Simulation summary

## WMoS4 (Amm2), W vacancy, in the growth that favours it most
r2SCAN+rVV10 with HSE06 band edges results
remark: further charges may be stable
formation energy for EF in the middle of the band gap: 3.90 eV

## hafnon (hafnium silicate), substitutional N on the O site, under the most favorable growth conditions for the defect
r2SCAN with HSE06 band edges results
formation energy for EF in the middle of the band gap: 1.32 eV